Calculated properties

Formula & Symmetry & Method & Result \\
\hline
rock salt HfN & - & CHGNet 0.3.0 (machine-learned potential) & unit-cell volume 93.10 Å³; number of formula units Z 4 \\
Mn$_{9}$Al$_{2}$Si$_{8}$O$_{24}$(OH)$_{8}$ & No. 2 & r2SCAN+U+rVV10 & unit-cell volume (59 atoms) 607.7 Å³; volume per atom 10.30 Å³ \\